Simulation summary

When Hf2TiS6 in C2/m, No. 12 is calculated with r2SCAN+D3(BJ), the volume is 21.2 Å³ per atom. We ran r2SCAN+rVV10 on Ca2P2S6 in R-3, No. 148 and found that its elastic constant (C11) is 76.2 GPa, its elastic constant (C12) is 25.0 GPa, its elastic constant (C13) is 8.0 GPa, its elastic constant (C33) is 25.5 GPa, its elastic constant (C44) is 8.3 GPa and its elastic constant (C14) is -0.1 GPa. We ran HSE06 + spin-orbit coupling on electron carriers in ZnBe3Te4 in P-43m, No. 215 and found that its highest power factor over relaxation time (300 K) is 14 ×10¹⁰ W/(m K² s), its highest power factor over relaxation time (600 K) is 41 ×10¹⁰ W/(m K² s) and its highest power factor over relaxation time (900 K) is 78 ×10¹⁰ W/(m K² s). When Cs5S3 in I4/m is calculated with r2SCAN+rVV10 shifted to the HSE06 gap, the refractive index at 589 nm (across c) is 2.01 and the refractive index at 589 nm (along c) is 2.06. We ran DFT-PBEsol on a (001) film of YMnGe (about 14 Å thick (on the ordered crystal's own axes)) and found that its density of states within about 0.2 eV of the Fermi level is 0.564 states/eV per atom, its spin polarisation near the Fermi level is -51.77 % and its largest spin moment on one atom is 2.092 μB. When RbLiRuF6 in P312, No. 149 is calculated with DFT-r2SCAN, the hole mass (in the ab plane) is 42 m_e. When the (1 1 0) face of tetragonal MoGe2 is calculated with r2SCAN+rVV10, the surface energy is 2.15 J/m². When Y4Sc2WO12 in P1, No. 1 is calculated with DFT-PBEsol, the shear modulus (Hill average) is 69.32 GPa, the Young's modulus (Hill average) is 180.9 GPa, the highest zone-centre vibration of the computed cell is 798.6 cm⁻¹, the energy of mixing from Sc6WO12 and Y6WO12 in the R-3 structure is 10.59 meV/atom, the Poisson's ratio (Hill average) is 0.305 and the longitudinal speed of sound in a polycrystal is 6.585 km/s. We ran r2SCAN+rVV10 on aluminum tantalum oxide glass (Ta/(Al+Ta) = 0.24) (remark: a learned potential made the glass) and found that its density is 4.848 g/cm³, its Young's modulus is 142.290 GPa, its mean coordination of the cations is 4.880, its mean bond length is 1.858 Å and its formation energy is -3.155 eV/atom. We ran DFT-r2SCAN on barite-type KClO4 and found that its hole self-trapping energy is 1.069 eV and its depth of the self-trapped hole's level is 2.60 eV. We ran DFT-r2SCAN on Cd2UTcO8 in Cmmm, No. 65 and found that its electron mass (along c) is 4.3 m_e, its electron mass (along a) is 6.2 m_e and its electron mass (along b) is 9.7 m_e. When the (2 1 0) face of TiPdSi in Pnma, No. 62 is calculated with DFT-r2SCAN, the work function is 4.57 eV. We ran DFT-r2SCAN on Ca2Pt4AlSn3 in P-4m2 and found that its resistivity times mean free path along worst axis is 45.0 ×10⁻¹⁶ Ω m². When Rb2CdPb in Cmcm, No. 63 (on the lattice of Cs2CdPb) is calculated with DFT-r2SCAN, the shear modulus (Hill average) is 4.28 GPa, the Young's modulus (Hill average) is 10.70 GPa, the Poisson's ratio (Hill average) is 0.249, the longitudinal speed of sound in a polycrystal is 1.738 km/s and the transverse speed of sound in a polycrystal is 1.004 km/s. When CuAuSe4 in P21/m, No. 11 is calculated with DFT-r2SCAN, the static dielectric constant is 17.7. When Ba2Y2O5 in C2/m, No. 12 (-4.5% uniaxial strain along [100], other dimensions held) is calculated with DFT-r2SCAN, the energy relative to the unstrained cell is 18.98 meV/atom and the uniaxial stress, positive in tension is -8.028 GPa. When Sc2FeZnB in C2/m, No. 12 is calculated with GAM, the magnetic moment is 0.18 μB per atom. We ran SOGGA on RaAs2O6 in P-31m, No. 162 (+2.4% uniaxial strain along [1-100]) and found that its electron effective mass is 0.40 electron masses. When K2NaLiSSe in Pmm2, No. 25 (+1% biaxial strain in the (100) plane) is calculated with vdW-DF-C09, the energy relative to the unstrained cell is 0.854 meV/atom and the mean in-plane stress, positive in tension is 0.536 GPa. We ran r2SCAN+rVV10 on Ag16ZnGa8Al7Te32 in I-4, No. 82 and found that its magnetic moment is 0.00 μB per atom. We ran DFT-HSE06 on LiCoInF6 in P42nm and found that its sizes of the largest moments within atomic spheres (Co) is 2.66 μB. We ran r2SCAN with HSE06 band edges on Mg/N-terminated diamond(001) (remark: this method failed its lab check) and found that its electron barrier is 3.31 eV and its hole barrier is 1.98 eV. We ran DFT-r2SCAN on HfTiZn4 in F-43m and found that its interband ε2 (3 eV) is 12 and its interband ε2 (5 eV) is 9.4. When ZnAl10O16 in R3m, No. 160 is calculated with DFT-r2SCAN, the electron Frohlich coupling is 1.61, the electron polaron binding is 162 meV, the electron polaron mass is 0.55 m_e, the hole Frohlich coupling is 6.47 and the mean longitudinal polar phonon is 99 meV.